Calculated properties

tetragonal GeSiO₄ [P4̄2₁m]
functional: SCAN
unit cell volume: 102.7 Å³
number of formula units Z: 2
volume per atom: 8.562 Å³

cubic Ti₄Nb₃Sn [Im3̄m]
functional: DFT (PBE)
unit cell volume: 284.0 Å³
number of atoms in the cell: 16